DFT results

| Formula | Symmetry | Method | Result |
|---|---|---|---|
| TiAl5 | C2/m | GGA-PBEsol | lowest zone-center optical phonon frequency (negative if imaginary) 165.6 cm^-1; coefficient of linear expansion at 300 K averaged over the three principal axes 14.36 ppm/°C; heat-capacity-weighted average of the mode Grüneisen parameters at 300 K 1.732; Cp at 300 K 141.30 J/(mol K); S_298.15 158.64 J/(mol K) |
| BaAl4 | I4/mmm | PET-OMAD-S (machine-learned potential) | lowest zone-center optical phonon frequency (negative if imaginary) 70.88 cm^-1; coefficient of linear expansion at 300 K averaged over the three principal axes 18.51 ppm/°C; heat-capacity-weighted average of the mode Grüneisen parameters at 300 K 1.653; Cp at 300 K 118.75 J/(mol K); S_298.15 162.25 J/(mol K) |
| InGaAlAs3 | Cm | r²SCAN | lowest zone-center optical phonon frequency (negative if imaginary) 66.65 cm^-1; coefficient of linear expansion at 300 K averaged over the three principal axes 5.087 ppm/°C; heat-capacity-weighted average of the mode Grüneisen parameters at 300 K 0.672; Cp at 300 K 138.30 J/(mol K); S_298.15 195.84 J/(mol K) |
| hexagonal K3Sb | - | GGA-PBEsol | lowest zone-center optical phonon frequency (negative if imaginary) 36.95 cm^-1; coefficient of linear expansion at 300 K averaged over the three principal axes 30.12 ppm/°C; α⊥c(300 K) 31.09 ppm/°C; linear thermal expansion coefficient parallel to the c axis at 300 K 28.18 ppm/°C; heat-capacity-weighted average of the mode Grüneisen parameters at 300 K 1.204; Cp at 300 K 101.44 J/(mol K) |
| SrPd5 | P6/mmm | GGA-PBEsol | lowest zone-center optical phonon frequency (negative if imaginary) 64.32 cm^-1; coefficient of linear expansion at 300 K averaged over the three principal axes 10.87 ppm/°C; heat-capacity-weighted average of the mode Grüneisen parameters at 300 K 1.853; Cp at 300 K 150.12 J/(mol K); S_298.15 236.88 J/(mol K) |
| LaTi2Si2C | P4/mmm | GGA-PBEsol | lowest zone-center optical phonon frequency (negative if imaginary) 154.1 cm^-1; coefficient of linear expansion at 300 K averaged over the three principal axes 7.076 ppm/°C; heat-capacity-weighted average of the mode Grüneisen parameters at 300 K 1.356; Cp at 300 K 129.06 J/(mol K); S_298.15 135.48 J/(mol K) |
| Ga2Al2N3Sb | Cmm2 | GGA-PBEsol | lowest zone-center optical phonon frequency (negative if imaginary) 93.91 cm^-1; coefficient of linear expansion at 300 K averaged over the three principal axes 7.423 ppm/°C; heat-capacity-weighted average of the mode Grüneisen parameters at 300 K 1.147; Cp at 300 K 166.08 J/(mol K); S_298.15 185.52 J/(mol K) |
| NiCuSn | I4/mmm | GGA-PBEsol | lowest zone-center optical phonon frequency (negative if imaginary) 97.72 cm^-1; coefficient of linear expansion at 300 K averaged over the three principal axes 13.28 ppm/°C; heat-capacity-weighted average of the mode Grüneisen parameters at 300 K 1.998; Cp at 300 K 73.86 J/(mol K); S_298.15 106.56 J/(mol K) |